| Compound | Symmetry | System | Method | Remark | Result |
|---|---|---|---|---|---|
| CaIn₂S₄ | Cccm, No. 66 | substitutional nickel on the indium site (Ni(In)) | r2SCAN with HSE06 band edges | - | unpaired-spin count for q = 0 3; unpaired-spin count for q = -1 2; unpaired-spin count for q = -2 1 |
| brownmillerite Ca₂Al₂O₅ | - | substitutional lithium on the calcium site (Li(Ca)) | r2SCAN with HSE06 band edges | further charges may be stable | unpaired-spin count for q = 0 1; unpaired-spin count for q = -1 0.00 |
| AgMgGaSe₃ | Cm, No. 8 | substitutional vanadium on the magnesium site | r2SCAN+rVV10 with HSE06 band edges | - | unpaired-spin count for q = +1 2; unpaired-spin count for q = 0 3 |
| inverse spinel MgGa2O4 | Imma | Mg on Ga's site, site 4a at 0 0 0 | r2SCAN with HSE06 band edges | further charges may be stable | unpaired-spin count for q = 0 1; unpaired-spin count for q = -1 0.00 |
| Sr₃BN₃ | P4/mmm, No. 123 | interstitial nitrogen (Nᵢ) | r2SCAN with HSE06 band edges | - | unpaired-spin count for q = 0 1; unpaired-spin count for q = -1 0.00 |
| Li₇TaO₆ | R3, No. 146 | substitutional chlorine on the oxygen site (Cl(O)), site 9b at 0.06 0.35 0.93 | r2SCAN with HSE06 band edges | further charges may be stable | unpaired-spin count for q = +1 0.00; unpaired-spin count for q = 0 1 |
| MgGa₂SiAs₄ | I4̄2m, No. 121 | arsenic-site vacancy (V(As)) | r2SCAN with HSE06 band edges | - | unpaired-spin count for q = +1 0.00; unpaired-spin count for q = 0 1; unpaired-spin count for q = -1 0.00; unpaired-spin count for q = -2 1 |
| cubic HfV₂O₇ | Pa3̄, No. 205 | substitutional silicon on the vanadium site (Si(V)) | r2SCAN with HSE06 band edges | further charges may be stable | unpaired-spin count for q = 0 1; unpaired-spin count for q = -1 0.00 |
| ErMoO₄Cl | C2/m, No. 12 | substitutional chromium on the molybdenum site (Cr(Mo)) | r2SCAN with HSE06 band edges | further charges may be stable | unpaired-spin count for q = 0 0.00; unpaired-spin count for q = -1 1; unpaired-spin count for q = -2 2 |
| gudmundite (FeSbS) | - | sulfur-site vacancy (V(S)) | r2SCAN with HSE06 band edges | - | unpaired-spin count for q = -1 1 |
| Bi₆MgO₈(SO₄)₂ | C2, No. 5 | substitutional fluorine on the oxygen site (F(O)), site 2b at 0 0.28 0.5 | r2SCAN with HSE06 band edges | - | unpaired-spin count for q = +1 0.00; unpaired-spin count for q = 0 1; unpaired-spin count for q = -1 0.00 |
| Er₃CuSnS₇ | P6₃, No. 173 | substitutional nitrogen on the sulfur site (N(S)), site 2b at 1/3 2/3 0.82 | r2SCAN with HSE06 band edges | further charges may be stable | unpaired-spin count for q = 0 1; unpaired-spin count for q = -1 0.00 |
| tetragonal LaOF | - | oxygen on the fluorine site (O(F)) | r2SCAN with HSE06 band edges | further charges may be stable | unpaired-spin count for q = 0 1; unpaired-spin count for q = -1 0.00 |